Computed values

formula  symmetry  system  functional  result
silver indium tungsten oxide  P2/c, #13  point defect Va(W)×, W-rich  r²SCAN  formation energy E_f 13.08 eV
Cu3B7O13Br  F-43c, #219  -  r²SCAN  valence-band separation E_v1 − E_v2 within the VBM spin channel 0.00 eV
RbTlBr2Cl  I4/mcm, #140  -  r²SCAN+rVV10  ΔH_f -1.31 eV atom⁻¹
TmScIn2Te4  P2/m, #10  -  r²SCAN+rVV10  imaginary part of the dielectric constant due to interband transitions at 3 eV 16; imaginary part of the dielectric constant due to interband transitions at 5 eV 9.1
Ga2GeTe4  I-4, #82  -  r²SCAN+rVV10  ΔH_f -0.18 eV atom⁻¹
Nd(SeO3)Cl  Pnma, #62  -  r²SCAN  mean Bader basin volume V_Bader of Nd 16.7 Å³; mean Bader basin volume V_Bader of Se 14.6 Å³; mean Bader basin volume V_Bader of Cl 27.9 Å³; mean Bader basin volume V_Bader of O 14.1 Å³
BaBi3O4SeI  Pmn21, #31  gap: own, wavelength: 248, period: 100, width: 30, height: 150  r²SCAN with the gap of VASP's r²SCAN, with independent particles  optical constant n of the film at a wavelength of 248 nm 2.57; film k at 248 nm 1.44
PtAg2Au6  C2/m, #12  -  r²SCAN  DOS at the Fermi level (SOC included) 0.30 per eV per atom
NaBaPS4  P21/m  -  r²SCAN+rVV10  ΔH_f -1.31 eV atom⁻¹
CsCl-type TmCd  -  -  r²SCAN  electron–phonon coupling constant λ 0.34; Σλ_ν/λ for the three lowest phonon branches (ν = 1–3) 50 %; T_c (superconducting, no 4f moments) 0.00 K; anisotropic superconducting T_c neglecting 4f magnetic moments 0.00 K; renormalized Sommerfeld coefficient γ_0(1 + λ_ep) 4.1 mJ/(K² mol of formula units); spin-summed density of states at the Fermi energy 0.66 per eV per atom
barium monogermanide  Cmcm, #63  -  r²SCAN  phonon energy at which the cumulative resistivity at 77 K reaches 50% of its total 11 meV
Cu3TaTe3S  R3m, #160  gap: own, wavelength: 589, thickness: 500  r²SCAN  calculated absorption onset relative to the band gap 0.82 eV; calculated E_P at the smallest direct gap 0.01 eV; real refractive index (589 nm) 3.30; optical anisotropy Δn (589 nm) 0.195
Zr8Co2Pd  C2/m, #12  -  r²SCAN  Zr 4d PDOS at E_F (states/eV/Zr atom) 0.81; Co 3d PDOS at E_F (states/eV/Co atom) 0.40; Pd 4d PDOS at E_F (states/eV/Pd atom) 0.40
Sc7Cu2Te2  Imm2  -  r²SCAN  net spin moment with SOC 1.42 μB per formula unit
Gd3VO7  C2221, #20  -  r²SCAN  V/N 13.2 Å³ per atom
Ca3Ni3Zn  Cmcm, #63  -  r²SCAN  width of the photon-energy range with hyperbolic dispersion 0.00 eV; average interband contribution to Im(ε) in the 800–2500 nm range 33